Calculated properties

Formula	Symmetry	System	Functional	Result
La3PtAl3Ge2	P-62m, no. 189	-	r2SCAN	Bader volume averaged over La sites 22.5 Å3; Bader volume averaged over Pt sites 34.6 Å3; Bader volume averaged over Al sites 15.0 Å3; Bader volume averaged over Ge sites 28.9 Å3
Hf6Ge	Cm, no. 8	-	r2SCAN	net magnetic moment μ 0.00 Bohr magnetons per atom
B19 TiPd	Pmma, no. 51	(100) in-plane biaxial strain of +1.2%	LDA	theoretical energy band gap 0.00 eV
ordered BaIn0.75Al0.25	Pmm2, no. 25	-	r2SCAN	slope of ln(magnetic moment) vs. ln(volume) 0.87; inverse volume compressibility 21.3 GPa
Zn2GaPN4	I-4, no. 82	N_Ga	r2SCAN with HSE06 band edges	no. of unpaired electrons for defect charge +2 0.00; no. of unpaired electrons for defect charge +1 1; no. of unpaired electrons for defect charge 0 0.00; no. of unpaired electrons for defect charge -1 1; no. of unpaired electrons for defect charge -2 0.00
LuNbS4	P2/c, no. 13	-	HSE06	volume per atom 21.1 Å3/atom
Ni6CuGa5	Cmmm, no. 65	-	r2SCAN	plasma energy 6.10 eV; root-mean-square Fermi velocity 5.88 ×10⁵ m/s; product of resistivity and mean free path 8.05 ×10⁻¹⁶ Ω m²; smallest intraband plasma frequency 5.79 eV; maximum Drude plasma frequency 6.57 eV; ρ × λ (best axis) 7.66 ×10⁻¹⁶ Ω m²
Ba2Zn4In3Sn	C222	Ga substituting for Zn (site 2 of 3), 1 in 12	PBEsol	DOS within ~0.4 eV of E_F 0.388 states/eV per atom
LaAu2Al3	C2/m, no. 12	-	r2SCAN	net magnetic moment μ 0.00 Bohr magnetons per atom
C15H12F3N3	P-1, no. 2	-	r2SCAN+rVV10	average net Bader charge per C atom 0.28 e; average net Bader charge per H atom 0.06 e; average net Bader charge per N atom -0.96 e; average net Bader charge per F atom -0.67 e
La2Th2Pu	I4/mmm, no. 139	-	r2SCAN+rVV10	calculated density 10.07 g/cm3; energy of cohesion 4.94 eV atom⁻¹; DOS(E_F) 1.23 per eV per atom
Yb2FeAl3	R-3m, no. 166	-	r2SCAN	m(Yb) -0.04 μB; m(Fe) 2.85 μB; m(Al) -0.04 μB
monoclinic LuNbO4(22-1) on top of rhombohedral Cs2O(0001), coincidence cell 2	-	-	r2SCAN+rVV10	work per unit area to separate the interface into two free surfaces 0.350 J/m2; minimum atom–atom distance between film and substrate 2.98 Å; interface dipole (ID) 2.11 eV
ZrAg4	I4/m, no. 87	-	r2SCAN	Fermi-level density of states 0.37 per eV per atom
NiRh6Zn	C2/m, no. 12	-	r2SCAN	Bader volume averaged over Ni sites 10.3 Å3; Bader volume averaged over Rh sites 14.3 Å3; Bader volume averaged over Zn sites 10.2 Å3
Pd12CuGa3	P4/mmm	-	r2SCAN	colour parameter L* 82; a* (CIELAB colour) 1; b* value 3; chroma in the CIE L*a*b* colour space 3